| crystal | symmetry | case | method | minimum optical phonon frequency ω_min at the Γ point (imaginary modes negative) [cm⁻¹] |
|---|---|---|---|---|
| rhombohedral CuInGe2O6 | No. 146 | - | DFT-PBEsol | 94.05 |
| tetragonal ordered Sn0.375Ge0.625 | No. 115 | +1.5% biaxial strain in the (110) plane, other dimensions held | DFT-r2SCAN | 53.41 |
| Ba3In2O6 | I4/mmm | +1.5% shear strain between [110] and [001] | DFT-PBEsol | 55.79 |
| cuprite Cu2O | - | - | DFT-PBEsol | 64.62 |